Computed values

Task: estimate the r²SCAN+rVV10 result for BaAu2Bi2 (space group I4/mmm).
Answer: unit-cell volume 284.9 Å³ and number of formula units Z 2

Q: What does r²SCAN give for NaYF4 (sodium yttrium tetrafluoride) (space group P4/mmm)?
A: The conventional cell volume (Z = 1) is 78.24 Å³.